- TiInCs2Cl6 in Immm, #71: r2SCAN+U+rVV10 shifted to the HSE06 gap refractive index n_a at 589 nm 2.01, index of refraction along b at a wavelength of 589 nm 2.01, c-axis refractive index at 589 nm 2.00
- YbPu(BO3)2 in R-3: r²SCAN enthalpy of formation -3.14 eV atom⁻¹
- NbLaO4 in P2/c, #13: HSE high-frequency relative permittivity 4.28, optical refractive index 2.07, birefringence 0.107, electronic zero-frequency reflectivity R(0) 0.121, clamped-ion polarisability 10.3 Å³ per formula unit [expt.: NbLaO4 (C2/c): refractive index = 2.2 (at 589 nm, greatest principal value)]
- CoNiRh4Ga2 in P4/mmm: r²SCAN average partial charge on cobalt by Bader partitioning 0.45 e, average partial charge on nickel by Bader partitioning 0.31 e, average partial charge on rhodium by Bader partitioning -0.50 e, average partial charge on gallium by Bader partitioning 0.63 e
- amorphous Si43N31H26 at 2.495 g/cm³: r2SCAN+rVV10 (remark: a learned potential made the glass) glass-limit thermal conductivity at 300 K from Cahill's formula 1.5 W/m·K, Cahill–Pohl κ_min(T → ∞) 2.0 W/m·K, longitudinal wave velocity 8.37 km s⁻¹, transverse sound velocity 4.79 km s⁻¹
- Sc2Nb3Si3 in Amm2: phonons alone in r2SCAN, at 300 K electron mean free path λ at 300 K (r2SCAN, with any SOC correction) 5.8 nm, phonon contribution to the electrical resistivity at 300 K at the r2SCAN level, with any spin-orbit coupling (SOC) correction included 71.19 uOhm cm
- AlKBr4 in Pnna, #52: HSE calculated minimum direct band gap 5.42 eV, calculated electronic band gap E_g with SOC included 5.38 eV
- TiCuS2 in R3m, #160, spin-unpolarized: r2SCAN+rVV10 crystallographic density D_x 4.51 g/cc, E_coh 4.93 eV atom⁻¹, electronic density of states at the Fermi level N(E_F) 0.511 per eV per atom
- gamma AlTi: r²SCAN B_0 114 GPa [expt.: AlTi (γ, P4/mmm): bulk modulus = 111 GPa]
- Ga3Pd3Sc in R-3, #148: r²SCAN Sc 3d contribution to N(E_F) in states per eV per Sc atom 0.48, Pd 4d contribution to N(E_F) in states per eV per Pd atom 0.14, Ga 4s contribution to N(E_F) in states per eV per Ga atom 0.035, Ga 4p contribution to N(E_F) in states per eV per Ga atom 0.25
- Nb2CoPt9 in P4/mmm: r²SCAN N(E_F) with SOC 0.33 per eV per atom, SOC-corrected cohesive energy 5.80 eV atom⁻¹
- sillenite-type TiBi12O20(310) slab: r²SCAN surface ionization energy 5.26 eV
- Li2SbAsS4 in Imma, #74: r²SCAN S 3p PDOS per atom integrated over occupied states 4.8, centroid of the occupied S 3p PDOS (E_VBM = 0) -3.00 eV
- AlMgY2 in Fm-3m, #225: r²SCAN average partial charge on yttrium by Bader partitioning 1.22 e, average partial charge on magnesium by Bader partitioning 0.24 e, average partial charge on aluminum by Bader partitioning -2.68 e
- Sn2Cd2Sb3As in C2, #5, H interstitial: the study of a defect (r2SCAN+rVV10, against HSE06's band edges) ΔE_f of the defect at midgap under optimal growth conditions for its formation 1.30 eV
- Ag2La4N in P2_1/m, #11: r²SCAN net magnetic moment μ 0.14 Bohr magnetons per atom
- LiAlPb2O6 in P-31m: r²SCAN enthalpy of formation -1.57 eV atom⁻¹
- InGeTe3 in P-31m, #162: r²SCAN Ge rms displacement ⟨u²⟩^(1/2) per Cartesian component at 0 K 4.4 pm, Ge rms displacement ⟨u²⟩^(1/2) per Cartesian component at 300 K 11.6 pm, In rms displacement ⟨u²⟩^(1/2) per Cartesian component at 0 K 4.6 pm, In rms displacement ⟨u²⟩^(1/2) per Cartesian component at 300 K 13.9 pm, Te rms displacement ⟨u²⟩^(1/2) per Cartesian component at 0 K 4.2 pm, Te rms displacement ⟨u²⟩^(1/2) per Cartesian component at 300 K 12.3 pm
- HgRbF5 in C2/m, #12: r²SCAN average partial charge on rubidium by Bader partitioning 0.94 e, average partial charge on mercury by Bader partitioning 1.93 e, average partial charge on fluorine by Bader partitioning -0.57 e
- Ag2IrMg3 in Cmmm, #65: r²SCAN average interband ε₂ between 800 and 2500 nm 42
- Sn13Ir4Sr3 in Pm-3n, #223: r²SCAN crystallographic density D_x 8.89 g/cc
- HfZn4Lu2O4S5(100) slab in C222, #21: r²SCAN E_surf 0.80 J m-2
- Zn5PdTi4 in P4/mmm, #123: r²SCAN elastic constant C11 148 GPa, elastic constant C12 110 GPa, elastic constant C13 118 GPa, elastic constant C33 132 GPa, elastic constant C44 102 GPa, elastic constant C66 104 GPa
- MgCdO2 in Pmmn: MVS harmonic average of the effective mass of holes over crystal directions 1.297 m_0